Calculations on tetragonal Ni₃CuAl₄ (#123) with derived from r2SCAN and from the RPA on formation and cohesion (on r2SCAN's orbitals) yield a disagreement between the RPA's formation energy and the functional's of 0.05 eV per atom.